DFT results

| formula | symmetry | theory | net magnetic moment per formula unit [μB] |
|---|---|---|---|
| MnCrN2 | P4/mmm, no. 123 | r²SCAN | 0.00 |